First-principles data

GeHg2O4 (Fddd, orthorhombic), F_{O} defect, host decomposition products as atomic reservoirs by r2SCAN+rVV10 with HSE06 band edges -> E_f(q = +1, EF = E_VBM) -0.94 eV, E_f(q = 0, EF = E_VBM) 1.31 eV
N4Sr3W (Pmn21, orthorhombic), V_{W} defect, growth conditions most conducive to defect formation by r2SCAN with HSE06 band edges -> E_f(q = -3, EF = E_VBM) 12.21 eV
orthorhombic silicon(IV) sulfide (Ibam, orthorhombic), B_{Si} defect, growth conditions most conducive to defect formation by r2SCAN+rVV10 with HSE06 band edges (remark: further charges may be stable) -> E_f(q = 0, EF = E_VBM) 1.36 eV, E_f(q = -1, EF = E_VBM) 2.63 eV
IrSbP (P21/c), N on P's site, in the growth that favours it most by r2SCAN with HSE06 band edges -> E_f(q = 0, EF = E_VBM) 2.96 eV, E_f(q = -2, EF = E_VBM) 5.98 eV
NaSi (sodium monosilicide) (C2/c, monoclinic), P_{Si} defect, Wyckoff position 8f (0.06, 0.2, 0.69), at the chemical potential limit most favorable to the defect by r2SCAN with HSE06 band edges -> E_f(q = +1, EF = E_VBM) -0.03 eV, E_f(q = 0, EF = E_VBM) 1.04 eV, E_f(q = -1, EF = E_VBM) 2.54 eV
NaPZn (P4/nmm, tetragonal), V_{Zn} defect, growth conditions most conducive to defect formation by r2SCAN with HSE06 band edges -> E_f(q = 0, EF = E_VBM) 1.90 eV, E_f(q = -1, EF = E_VBM) 1.94 eV, E_f(q = -2, EF = E_VBM) 2.09 eV
Cd3S2Se (Fdd2, orthorhombic), F_{S} defect, under growth conditions most conducive to the defect, on the 8a site at (0, 0, 0.63) by r2SCAN+rVV10 with HSE06 band edges (remark: further charges may be stable) -> E_f(q = +1, EF = E_VBM) -0.44 eV, E_f(q = -1, EF = E_VBM) 3.20 eV
KNaNdO5Ta (P4/nmm, tetragonal), H_{i} defect, growth conditions most conducive to defect formation by r2SCAN with HSE06 band edges (remark: further charges may be stable) -> E_f(q = +1, EF = E_VBM) -1.71 eV, E_f(q = -1, EF = E_VBM) 4.63 eV
ordered In0.5Ga1.5O3 (P-1, triclinic), Ga_{i} defect, growth conditions most conducive to defect formation by r2SCAN with HSE06 band edges (remark: further charges may be stable) -> E_f(q = +3, EF = E_VBM) -5.90 eV, E_f(q = +2, EF = E_VBM) -2.27 eV, E_f(q = +1, EF = E_VBM) 1.40 eV, E_f(q = 0, EF = E_VBM) 5.13 eV
B3 beryllium selenide, N_{Se} defect, growth conditions most conducive to defect formation by r2SCAN with HSE06 band edges -> E_f(q = 0, EF = E_VBM) 2.71 eV, E_f(q = -1, EF = E_VBM) 2.91 eV
β-AgVO3 (Cm), Ti on V's site, site 2a at 0.42 0 0.64, in equilibrium with the phases into which the crystal would decompose by r2SCAN with HSE06 band edges -> E_f(q = +1, EF = E_VBM) 1.52 eV, E_f(q = -1, EF = E_VBM) 2.23 eV
SrBiO3 (P21/c), Sr vacancy, in equilibrium with the phases into which the crystal would decompose by r2SCAN with HSE06 band edges (remark: further charges may be stable) -> E_f(q = 0, EF = E_VBM) 1.91 eV, E_f(q = -2, EF = E_VBM) 3.02 eV
VRuAs (F-43m), Si on As's site, in the growth that favours it most by r2SCAN with HSE06 band edges -> E_f(q = 0, EF = E_VBM) 1.80 eV, E_f(q = -1, EF = E_VBM) 1.81 eV
BaGeO6Te (P312, trigonal), V_{Ba} defect, growth conditions most conducive to defect formation by r2SCAN with HSE06 band edges -> E_f(q = +4, EF = E_VBM) 0.20 eV, E_f(q = +3, EF = E_VBM) 0.87 eV, E_f(q = +1, EF = E_VBM) 4.46 eV, E_f(q = -1, EF = E_VBM) 6.42 eV, E_f(q = -2, EF = E_VBM) 8.36 eV
As4Mg (P41212, tetragonal), O_{As} defect, 8b site (0.02, 0.9, 0.13), under growth conditions most favorable to the defect by r2SCAN with HSE06 band edges -> E_f(q = +1, EF = E_VBM) 2.92 eV, E_f(q = 0, EF = E_VBM) 3.18 eV, E_f(q = -1, EF = E_VBM) 3.88 eV
CuS2Y (Pnma, orthorhombic), Sm_{Y} defect, growth conditions most conducive to defect formation by r2SCAN with HSE06 band edges -> E_f(q = 0, EF = E_VBM) 0.23 eV, E_f(q = -1, EF = E_VBM) 3.19 eV, E_f(q = -2, EF = E_VBM) 6.21 eV
ordered W0.5Mo0.5Se2 (P-6m2, hexagonal), F_{Se} defect, Wyckoff position 2i (2/3, 1/3, 0.37), at the chemical potential limit that most favours the defect by r2SCAN+rVV10 with HSE06 band edges -> E_f(q = +1, EF = E_VBM) 1.13 eV, E_f(q = 0, EF = E_VBM) 1.66 eV, E_f(q = -1, EF = E_VBM) 3.01 eV
Li4P2Sr (R-3m, rhombohedral), V_{Li} defect, Wyckoff position 6c at (0, 0, 0.43), growth conditions giving the defect its lowest formation energy by r2SCAN with HSE06 band edges -> E_f(q = 0, EF = E_VBM) 1.33 eV, E_f(q = -1, EF = E_VBM) 1.38 eV
CuPSe5Ti (P-1, triclinic), N_{Se} defect, Wyckoff position 2i (0.06, 0.23, 0.53), at the chemical potential limit that most favours the defect by r2SCAN+rVV10 with HSE06 band edges (remark: further charges may be stable) -> E_f(q = -1, EF = E_VBM) 2.15 eV
CaLaAgTe3 (P21/m), N on Te's site, site 2e at 0.58 0.25 0.34, in the growth that favours it most by r2SCAN+rVV10 with HSE06 band edges (remark: further charges may be stable) -> E_f(q = +1, EF = E_VBM) 3.52 eV, E_f(q = -1, EF = E_VBM) 3.73 eV
BeTe4Zn3 (P-43m, cubic), H_{i} defect, growth conditions most conducive to defect formation by r2SCAN+rVV10 with HSE06 band edges -> E_f(q = +1, EF = E_VBM) 1.34 eV, E_f(q = -1, EF = E_VBM) 3.00 eV
open-framework elemental silicon (Si24), Cu_{i} defect, growth conditions most conducive to defect formation by r2SCAN with HSE06 band edges -> E_f(q = +1, EF = E_VBM) 0.58 eV, E_f(q = 0, EF = E_VBM) 1.58 eV, E_f(q = -1, EF = E_VBM) 2.97 eV
ordered Sb2Se0.75S2.25 (P-1, triclinic), Se_{i} defect, growth conditions most conducive to defect formation by r2SCAN+rVV10 with HSE06 band edges (remark: further charges may be stable) -> E_f(q = +4, EF = E_VBM) -0.84 eV, E_f(q = +3, EF = E_VBM) -0.35 eV, E_f(q = +2, EF = E_VBM) -0.04 eV, E_f(q = +1, EF = E_VBM) 0.74 eV, E_f(q = -1, EF = E_VBM) 2.93 eV
AgAsMgO4 (I-4, tetragonal), Ag_{Mg} defect, host decomposition products as atomic reservoirs by r2SCAN with HSE06 band edges (remark: further charges may be stable) -> E_f(q = -1, EF = E_VBM) 2.98 eV
zinc aluminate spinel, H_{i} defect, growth conditions most conducive to defect formation by r2SCAN with HSE06 band edges -> E_f(q = +1, EF = E_VBM) -1.00 eV, E_f(q = 0, EF = E_VBM) 3.72 eV, E_f(q = -1, EF = E_VBM) 8.00 eV
BiInO3 (Pna21), Bi on In's site, in the growth that favours it most by r2SCAN with HSE06 band edges (remark: further charges may be stable) -> E_f(q = +2, EF = E_VBM) -2.16 eV
BCuHg2S4 (I-4, tetragonal), F_{S} defect, growth conditions most conducive to defect formation by r2SCAN with HSE06 band edges -> E_f(q = +1, EF = E_VBM) 0.16 eV, E_f(q = -1, EF = E_VBM) 1.83 eV
CoP3 (Im-3), Si on P's site, in the growth that favours it most by r2SCAN with HSE06 band edges -> E_f(q = 0, EF = E_VBM) -0.04 eV, E_f(q = -1, EF = E_VBM) -0.03 eV
AsMg2N3 (Cmc21, orthorhombic), vanadium dopant on a Mg site, host decomposition products as atomic reservoirs by r2SCAN with HSE06 band edges -> E_f(q = 0, EF = E_VBM) 3.67 eV, E_f(q = -1, EF = E_VBM) 8.11 eV, E_f(q = -2, EF = E_VBM) 12.26 eV
Bi3In5S12 (C2/m, monoclinic), S_{Bi} defect, Wyckoff position 4i (0.32, 0, 0.77), at the chemical potential limit that most favours the defect by r2SCAN with HSE06 band edges -> E_f(q = +1, EF = E_VBM) -0.05 eV, E_f(q = -1, EF = E_VBM) 2.48 eV
NASICON NaO12P3Sn2 (R-3c, rhombohedral), Na_{Sn} defect, growth conditions most conducive to defect formation by r2SCAN with HSE06 band edges -> E_f(q = -2, EF = E_VBM) 9.05 eV, E_f(q = -3, EF = E_VBM) 12.39 eV
AgGaSiSe4 (I-4), Ag vacancy, in the growth that favours it most by r2SCAN+rVV10 with HSE06 band edges -> E_f(q = +1, EF = E_VBM) 1.06 eV, E_f(q = 0, EF = E_VBM) 0.95 eV, E_f(q = -1, EF = E_VBM) 1.09 eV